Simulation summary

Formula; Symmetry; Theory; Remark; Result
Pd2Si; I4/mmm; hybrid DFT (HSE06); -; "volume of the unit cell 91.29 Å³; number of atoms in the cell 6"
HfAuGa; P-6m2; hybrid DFT (HSE06); doubtful: it relaxed to a cell whose proportions differ from the given one's by over 8%; volume of the conventional unit cell (Z = 2) 109.3 Å³
VCr2; Fd-3m; HSE03; -; "unit cell volume (Z = 8) 290.0 Å³; volume per atom 12.09 Å³"
Ca3In4Al2; C2/m; DFT (r2SCAN); doubtful: this method may have relaxed the cell to another structure than the given one; "unit-cell volume (Z = 2) 469.2 Å³; volume per atom 26.07 Å³"